Calculated properties

Compound	Space group	Case	Theory	Remark	Static k value
Zn3Se2Te	Imm2	-	PBEsol	doubtful	10.9
Sr2YAg5S6	C2/m	-	r²SCAN	-	14.5
ScRhF6	R-3	-	r²SCAN	-	6.2
CaAl2Se2S2	Cccm	-	r²SCAN	-	10.3
ThTe3	P21/m	-	r2SCAN and r2SCAN+rVV10	-	13.1
CsKLi2Cd2O4	Cm	-	PBEsol	-	11.1
Sc4InN5	Immm	-	PBEsol	doubtful	46.9
BeAg2GeS4	I-4	under +3.38% shear between [110] and [001]	PBEsol	-	10.3
Ag3SbS4	I-42m	-	r²SCAN	-	11.3
Li2ZnI4	Cmmm	-	PBEsol	-	13.3
La2ThS5	Pnma	-	r²SCAN	-	20.0
La2YInO6	P21/c	-	r²SCAN	-	28.3